- monoclinic La2MgMoO6 in P21/c: r2SCAN+U B/G 2.17, speed of sound (longitudinal) 6.24 km/s, sound velocity vT (shear mode) 3.34 km/s, vm 3.73 km/s, Debye temperature 475 K, minimum lattice thermal conductivity κ_min 1.3 W/(m·K)
- trigonal CuRhF6 in P-31c: DFT-r2SCAN B/G 1.78, speed of sound (longitudinal) 4.99 km/s, sound velocity vT (shear mode) 2.82 km/s, vm 3.14 km/s, Debye temperature 418 K, minimum lattice thermal conductivity κ_min 1.2 W/(m·K)
- orthorhombic GaTeCl in Pnnm: r2SCAN+rVV10 B/G 1.45, speed of sound (longitudinal) 3.09 km/s, sound velocity vT (shear mode) 1.85 km/s, vm 2.05 km/s, Debye temperature 199 K, minimum lattice thermal conductivity κ_min 0.40 W/(m·K)
- Tl2MgGeSe4 in I-42m: r2SCAN+rVV10 B/G 2.15, speed of sound (longitudinal) 2.86 km/s, sound velocity vT (shear mode) 1.53 km/s, vm 1.71 km/s, Debye temperature 171 K, minimum lattice thermal conductivity κ_min 0.37 W/(m·K)
- rhombohedral Ba3Al3As5 in R-3c: r2SCAN+rVV10 B/G 1.97, speed of sound (longitudinal) 3.87 km/s, sound velocity vT (shear mode) 2.13 km/s, vm 2.37 km/s, Debye temperature 230 K, minimum lattice thermal conductivity κ_min 0.48 W/(m·K)
- cubic Mn2AuS4 in Fd-3m: DFT-r2SCAN (remark: metallic, and in good metals electrons carry most of the heat) B/G 4.70, speed of sound (longitudinal) 4.48 km/s, sound velocity vT (shear mode) 1.83 km/s, vm 2.07 km/s, Debye temperature 232 K, minimum lattice thermal conductivity κ_min 0.64 W/(m·K)
- orthorhombic BaPtCuIn5 in Imm2: DFT-r2SCAN (remark: metallic, and in good metals electrons carry most of the heat) B/G 1.95, speed of sound (longitudinal) 3.53 km/s, sound velocity vT (shear mode) 1.95 km/s, vm 2.17 km/s, Debye temperature 224 K, minimum lattice thermal conductivity κ_min 0.50 W/(m·K)
- RbMnO2 in P-1: r2SCAN+U B/G 2.46, speed of sound (longitudinal) 4.39 km/s, sound velocity vT (shear mode) 2.26 km/s, vm 2.53 km/s, Debye temperature 291 K, minimum lattice thermal conductivity κ_min 0.74 W/(m·K)
- monoclinic Hf4N3 in C2/m: DFT-r2SCAN (remark: metallic, and in good metals electrons carry most of the heat) B/G 1.67, speed of sound (longitudinal) 5.55 km/s, sound velocity vT (shear mode) 3.20 km/s, vm 3.55 km/s, Debye temperature 447 K, minimum lattice thermal conductivity κ_min 1.2 W/(m·K)
- Ta3CoAl2N in Fd-3m: DFT-r2SCAN (remark: metallic, and in good metals electrons carry most of the heat) B/G 1.46, speed of sound (longitudinal) 6.08 km/s, sound velocity vT (shear mode) 3.64 km/s, vm 4.03 km/s, Debye temperature 504 K, minimum lattice thermal conductivity κ_min 1.3 W/(m·K)
- orthorhombic La3SbS2 in Immm: r2SCAN+rVV10 (remark: metallic, and in good metals electrons carry most of the heat) B/G 1.87, speed of sound (longitudinal) 4.63 km/s, sound velocity vT (shear mode) 2.59 km/s, vm 2.88 km/s, Debye temperature 281 K, minimum lattice thermal conductivity κ_min 0.59 W/(m·K)
- tetragonal CoRhIrPt in P4mm: DFT-r2SCAN (remark: metallic, and in good metals electrons carry most of the heat) B/G 1.94, speed of sound (longitudinal) 5.22 km/s, sound velocity vT (shear mode) 2.88 km/s, vm 3.21 km/s, Debye temperature 401 K, minimum lattice thermal conductivity κ_min 1.1 W/(m·K)
- tetragonal Ba2Ca2BiPO in I4mm: r2SCAN+rVV10 B/G 1.54, speed of sound (longitudinal) 4.12 km/s, sound velocity vT (shear mode) 2.43 km/s, vm 2.69 km/s, Debye temperature 263 K, minimum lattice thermal conductivity κ_min 0.54 W/(m·K)
- triclinic BaCuF6 in P-1: DFT-r2SCAN B/G 2.20, speed of sound (longitudinal) 3.90 km/s, sound velocity vT (shear mode) 2.08 km/s, vm 2.32 km/s, Debye temperature 291 K, minimum lattice thermal conductivity κ_min 0.79 W/(m·K)
- orthorhombic Sc3Bi2Sb in Immm: r2SCAN+rVV10 (remark: metallic, and in good metals electrons carry most of the heat) B/G 1.76, speed of sound (longitudinal) 4.10 km/s, sound velocity vT (shear mode) 2.33 km/s, vm 2.59 km/s, Debye temperature 260 K, minimum lattice thermal conductivity κ_min 0.55 W/(m·K)
- hexagonal Sr2Mg12Sn7 in P-6: DFT-r2SCAN (remark: metallic, and in good metals electrons carry most of the heat) B/G 1.65, speed of sound (longitudinal) 4.53 km/s, sound velocity vT (shear mode) 2.62 km/s, vm 2.91 km/s, Debye temperature 294 K, minimum lattice thermal conductivity κ_min 0.63 W/(m·K)